## Li4Ag3CaF12 in Im-3
r²SCAN results
mean atoms-in-molecules (AIM) charge on Li: 0.91 e
mean atoms-in-molecules (AIM) charge on Ag: 1.24 e
mean atoms-in-molecules (AIM) charge on Ca: 1.74 e
mean atoms-in-molecules (AIM) charge on F: -0.76 e

## tetragonal Y$_{2}$Rh$_{4}$ZnGe$_{3}$ in #115
r²SCAN results
mean atoms-in-molecules (AIM) charge on Y: 1.81 e
mean atoms-in-molecules (AIM) charge on Rh: -0.94 e
mean atoms-in-molecules (AIM) charge on Zn: 0.21 e
mean atoms-in-molecules (AIM) charge on Ge: -0.03 e

## monoclinic K$_{2}$CrNp$_{2}$S$_{6}$ in #12
r²SCAN+rVV10 results
mean atoms-in-molecules (AIM) charge on K: 0.82 e
mean atoms-in-molecules (AIM) charge on Cr: 1.42 e
mean atoms-in-molecules (AIM) charge on Np: 1.95 e
mean atoms-in-molecules (AIM) charge on S: -1.16 e

## Au7InGe2 in I4/mmm
r²SCAN results
mean atoms-in-molecules (AIM) charge on Au: -0.29 e
mean atoms-in-molecules (AIM) charge on In: 0.93 e
mean atoms-in-molecules (AIM) charge on Ge: 0.56 e

## orthorhombic Zr$_{3}$OsCu in #63
r²SCAN results
mean atoms-in-molecules (AIM) charge on Zr: 1.10 e
mean atoms-in-molecules (AIM) charge on Os: -2.30 e
mean atoms-in-molecules (AIM) charge on Cu: -0.83 e

## MgNbNi4 in F-43m
r²SCAN results
mean atoms-in-molecules (AIM) charge on Mg: 1.58 e
mean atoms-in-molecules (AIM) charge on Nb: 1.00 e
mean atoms-in-molecules (AIM) charge on Ni: -0.65 e

## tetragonal TiS in #109
r²SCAN results
mean atoms-in-molecules (AIM) charge on Ti: 1.37 e
mean atoms-in-molecules (AIM) charge on S: -1.37 e

## cubic MgZrPt$_{2}$ in #225
r²SCAN results
mean atoms-in-molecules (AIM) charge on Mg: 1.62 e
mean atoms-in-molecules (AIM) charge on Zr: 1.86 e
mean atoms-in-molecules (AIM) charge on Pt: -1.74 e

## monoclinic CeVF$_{6}$ in #12
r²SCAN+U results
mean atoms-in-molecules (AIM) charge on Ce: 2.39 e
mean atoms-in-molecules (AIM) charge on V: 2.16 e
mean atoms-in-molecules (AIM) charge on F: -0.76 e

## Zr4InN in P2/m
r²SCAN results
mean atoms-in-molecules (AIM) charge on Zr: 0.76 e
mean atoms-in-molecules (AIM) charge on In: -1.06 e
mean atoms-in-molecules (AIM) charge on N: -1.99 e

## orthorhombic VWMo$_{14}$ in #65
r²SCAN results
mean atoms-in-molecules (AIM) charge on V: 0.79 e
mean atoms-in-molecules (AIM) charge on W: -0.24 e
mean atoms-in-molecules (AIM) charge on Mo: -0.04 e

## orthorhombic HfNb$_{2}$In in #44
r²SCAN results
mean atoms-in-molecules (AIM) charge on Hf: 0.90 e
mean atoms-in-molecules (AIM) charge on Nb: -0.07 e
mean atoms-in-molecules (AIM) charge on In: -0.76 e